DFT results

With DFT-r2SCAN, we obtain for Ir2AlBa5O11 (Pnma) an energy above the hull (EAH) of 0.0 meV/atom, a cohesive energy per atom of 5.53 eV/atom, a density of 7.05 g/cm3 and a formation energy per atom including spin-orbit coupling of -2.420 eV/atom.